First-principles data

Zr₄CuAu (space group P4/mmm, tetragonal) by DFT-r2SCAN -> energy above the convex hull 17 meV atom⁻¹, E_coh 5.30 eV/atom, DOS at EF 0.58 per eV per atom, γ_band 8.22 mJ/(mol K²), D_calc 8.55 g/cm³, heat of formation with spin-orbit effects included -0.298 eV/atom